Simulation summary

With r2SCAN with independent particles and HSE06's gap, we obtain for smirnite (Bi2O2(TeO3)) (gap: HSE06, wavelength: 633, thickness: 500) a spread in the absorption edge across light polarizations of 0.64 eV, an absorption coefficient at 633 nm of 0.00 per μm, a theoretical maximum solar cell efficiency for a film 500 nm thick of 0.4 %, an independent-particle electronic dielectric constant of 4.78 and an Abbe coefficient of 20.2.